DFT results

crystal  space group  method  result
TaCoIr  Cmmm  MACE-MPA-0 (machine-learned potential)  unit cell volume 169.7 Å³; number of formula units Z 4; volume per atom 14.14 Å³
cubic barium arsenide Ba2As  #225  LDA  unit cell volume 447.7 Å³; number of formula units Z 4